{"formula": "AlTi3C", "sg": "R-3m", "case": "S atom occupying a C lattice site, on 1 of 7 sublattice sites", "xc": "DFT-HSE06", "remark": "doubtful: it includes the strain energy of another functional's geometry", "substitutional energy [eV]": 1.0}
{"formula": "PtIrCaSi2", "sg": "I-4m2", "xc": "MACE-MPA-0 (machine-learned potential)", "V/N [Å³/atom]": 17}
{"formula": "AgY2Cd", "sg": "P4/mmm", "case": "under biaxial strain of -1.2% in the (001) plane", "xc": "MACE-MPA-0 (machine-learned potential)", "remark": "without LO-TO splitting", "top zone-centre optical mode [1/cm]": 121}
{"formula": "melt-quenched amorphous HfSiTiZrOx (Hf:Si:Ti:Zr = 54:24:11:11)", "xc": "r2SCAN+rVV10", "remark": "a learned potential made the glass", "harmonic lattice specific heat CV at 500 K [kJ/(kg K)]": 0.429, "harmonic lattice specific heat CV at 600 K [kJ/(kg K)]": 0.447}
{"formula": "CrVC", "sg": "P4/nmm", "case": "double counting: fixed, bands: pbesol, kelvin: 600", "xc": "PBEsol+DMFT at 600 K with a fixed double counting", "relative DMFT spectral weight of the magnetic ions at the poorer gap edge (taken as 0 for no gap or a gap set by a wide band) [%]": 0.00}
{"formula": "Cd2Si2As3P", "sg": "C2", "case": "conduction electrons", "xc": "r2SCAN with spin–orbit coupling", "thermopower at 900 K for a doping level of 1e+18 cm⁻³ [μV/K]": -590, "thermopower at 900 K for a doping level of 1e+19 cm⁻³ [μV/K]": -400, "thermopower at 900 K for a doping level of 1e+20 cm⁻³ [μV/K]": -242, "thermopower at 900 K for a doping level of 1e+21 cm⁻³ [μV/K]": -117}
{"formula": "PdNb2Te4", "sg": "C2/m", "xc": "DFT-r2SCAN", "C46 [GPa]": -2.2}
{"formula": "chalcopyrite zinc tin diphosphide", "sg": "I-42d", "case": "Mo atom occupying a Zn lattice site, on 1 of 8 sublattice sites", "xc": "PBEsol+DMFT", "max. long-lived d moment (PM state) [μB]": 0.131, "maximum equal-time d-shell moment [μB]": 1.626}